Simulation summary

PBEsol+DMFT predicts that tetragonal Nb2MnIn in P4/mmm (biaxially strained by -1% in the (001) plane) has a maximum long-time d-shell magnetic moment in the paramagnetic phase of 0.308 Bohr magnetons, a largest equal-time local magnetic moment of any d shell of 1.887 Bohr magnetons and a quasiparticle mass renormalisation of 1.255. PBEsol+DMFT predicts that cubic MnCu3Te4 in P-43m has a maximum long-time d-shell magnetic moment in the paramagnetic phase of 3.145 Bohr magnetons and a largest equal-time local magnetic moment of any d shell of 3.440 Bohr magnetons. PBEsol+DMFT gives NiPt5Co2 in I4/mmm a maximum long-time d-shell magnetic moment in the paramagnetic phase of 1.650 Bohr magnetons, a largest equal-time local magnetic moment of any d shell of 1.937 Bohr magnetons and a quasiparticle mass renormalisation of 3.297. PBEsol+DMFT predicts that tetragonal Pd2Au in I4/mmm has a maximum long-time d-shell magnetic moment in the paramagnetic phase of 0.094 Bohr magnetons, a largest equal-time local magnetic moment of any d shell of 0.682 Bohr magnetons and a quasiparticle mass renormalisation of 1.175. PBEsol+DMFT predicts that Ag2CuInS4 in Ama2 has a maximum long-time d-shell magnetic moment in the paramagnetic phase of 0.026 Bohr magnetons, a largest equal-time local magnetic moment of any d shell of 0.402 Bohr magnetons and a quasiparticle mass renormalisation of 1.004. PBEsol+DMFT predicts that orthorhombic V2AlZn5 in C222 has a maximum long-time d-shell magnetic moment in the paramagnetic phase of 2.550 Bohr magnetons and a largest equal-time local magnetic moment of any d shell of 3.051 Bohr magnetons. PBEsol+DMFT gives cubic TaTi in Pm-3m (1:1 superlattice) a maximum long-time d-shell magnetic moment in the paramagnetic phase of 0.286 Bohr magnetons, a largest equal-time local magnetic moment of any d shell of 1.643 Bohr magnetons and a quasiparticle mass renormalisation of 1.142. PBEsol+DMFT predicts that LiZrRhPb in F-43m has a maximum long-time d-shell magnetic moment in the paramagnetic phase of 0.000 Bohr magnetons and a largest equal-time local magnetic moment of any d shell of 1.184 Bohr magnetons. PBEsol+DMFT predicts that a (010)-oriented surface of orthorhombic barium vanadium sulfide in Cmc21 (11.4 Å thick film) has a maximum long-time d-shell magnetic moment in the paramagnetic phase of 0.926 Bohr magnetons, a largest equal-time local magnetic moment of any d shell of 1.895 Bohr magnetons and a quasiparticle mass renormalisation of 1.906. PBEsol+DMFT gives tetragonal Ba2YFe3O8 in P4/mmm (biaxially strained by -0.75% in the (100) plane) a maximum long-time d-shell magnetic moment in the paramagnetic phase of 4.651 Bohr magnetons and a largest equal-time local magnetic moment of any d shell of 4.684 Bohr magnetons. PBEsol+DMFT gives Y3CuO6 in P-1 a maximum long-time d-shell magnetic moment in the paramagnetic phase of 0.000 Bohr magnetons and a largest equal-time local magnetic moment of any d shell of 0.815 Bohr magnetons. PBEsol+DMFT predicts that tetragonal ordered Fe3Ge0.5Sn0.5 in P4/mmm has a maximum long-time d-shell magnetic moment in the paramagnetic phase of 2.398 Bohr magnetons and a largest equal-time local magnetic moment of any d shell of 2.636 Bohr magnetons.